First-principles data

When NpBa2Tl3S6 in C2/m, no. 12 is calculated with r2SCAN+rVV10, the hole mass (at 5° from c) is 1.3 m_e, the hole mass (along b) is 3.6 m_e and the hole mass (at 5° from the normal to the bc plane) is 9.4 m_e. When cupromolybdite (Mo2Cu3O9) is calculated with r²SCAN, the hole mass (along b) is 6.9 m_e and the hole mass (along a) is 32 m_e. When K3FeV2O8 in P-3m1 is calculated with r2SCAN+U, the hole mass (in the ab plane) is 2.7 m_e and the hole mass (along c) is 3.0 m_e. We ran r2SCAN+rVV10 on Cs2SrCd2S4 in C2/m and found that its hole mass (at 6° from c) is 0.74 m_e, its hole mass (along b) is 2.5 m_e and its hole mass (at 6° from the normal to the bc plane) is 4.4 m_e. When Cs2Be2S3 in C2/c is calculated with r2SCAN+rVV10, the hole mass (normal to the bc plane) is 1.8 m_e, the hole mass (along c) is 2.1 m_e and the hole mass (along b) is 7.2 m_e. We ran r²SCAN on GaTlK2O4 in I-4, no. 82 and found that its hole mass (in the ab plane) is 3.6 m_e and its hole mass (along c) is 1.3 m_e. We ran r2SCAN+rVV10 on MgNa3Rb3Br8 in R-3m, no. 166 and found that its hole mass (in the ab plane) is 3.6 m_e and its hole mass (along c) is 7.9 m_e. We ran r2SCAN+rVV10 on HgCuKS2 in P2/c, no. 13 and found that its hole mass (at 3° from the normal to the bc plane) is 0.81 m_e, its hole mass (along b) is 1.2 m_e and its hole mass (at 3° from c) is 1.8 m_e. We ran r2SCAN+rVV10 on BeAg2Cl4 in I-42m, no. 121 and found that its hole mass (in the ab plane) is 2.2 m_e and its hole mass (along c) is 4.7 m_e. When K3ZnCl5 in I4/mcm is calculated with r2SCAN+rVV10, the hole mass (in the ab plane) is 5.0 m_e and the hole mass (along c) is 5.5 m_e. When RhYF7 in P2_1/c, no. 14 is calculated with r²SCAN, the hole mass (along b) is 12 m_e and the hole mass (at 11° from the normal to the ab plane) is 23 m_e. We ran r²SCAN on α-magnesium sulfate and found that its hole mass (along a) is 1.4 m_e, its hole mass (along b) is 3.2 m_e and its hole mass (along c) is 3.4 m_e. We ran r²SCAN on Na2CoAgH6 in P-3m1 and found that its hole mass (in the ab plane) is 27 m_e and its hole mass (along c) is 7.0 m_e. When C18H15N3O in P2_1, no. 4 is calculated with r2SCAN+rVV10, the hole mass (along b) is 6.8 m_e. When Cr2NaCs3Cl9 in P-3m1, no. 164 is calculated with r2SCAN+U+rVV10, the hole mass (in the ab plane) is 2.3 m_e and the hole mass (along c) is 2.4 m_e. We ran r2SCAN+rVV10 on Rb2AgHCl6 in P21/c and found that its hole mass (along b) is 1.9 m_e, its hole mass (along a) is 7.3 m_e and its hole mass (normal to the ab plane) is 21 m_e. When MoLa2O6 in C2/c, no. 15 is calculated with r²SCAN, the hole mass (along c) is 1.1 m_e. When Cs2KCdF5 in Immm is calculated with r²SCAN, the hole mass (along a) is 0.67 m_e. When CeLaAsO2 in I4mm, no. 107 is calculated with r²SCAN, the hole mass (in the ab plane) is 0.56 m_e and the hole mass (along c) is 3.5 m_e. When C10H9I3N2 in P-1, no. 2 is calculated with r2SCAN+rVV10, the hole mass (at 5° from b) is 1.9 m_e, the hole mass (at 22° from the normal to the bc plane) is 2.0 m_e and the hole mass (normal to the ab plane) is 25 m_e. We ran r²SCAN on RhHgAgF6 in P-31c, no. 163 and found that its hole mass (in the ab plane) is 4.0 m_e and its hole mass (along c) is 3.7 m_e. We ran r²SCAN on NpCu2Ra2S5 in C2/m, no. 12 and found that its hole mass (along b) is 0.61 m_e, its hole mass (at 3° from a) is 2.2 m_e and its hole mass (at 3° from the normal to the ab plane) is 6.7 m_e. When BaTl2S2 in R-3m, no. 166 is calculated with r2SCAN+rVV10, the hole mass (in the ab plane) is 0.50 m_e and the hole mass (along c) is 0.33 m_e. When Sn2Tl2KBr7 in Imm2, no. 44 is calculated with r2SCAN+rVV10, the hole mass (along a) is 0.13 m_e.